Computed values

NdCu3Ru4O12 (Im-3) | r2SCAN | site moments without 4f moments (Cu): -0.42 μB | site moments without 4f moments (Ru): 0.83 μB | site moments without 4f moments (O): 0.07 μB
Er3Co11B4 (P6/mmm) | r2SCAN | site moments without 4f moments (B): -0.03 μB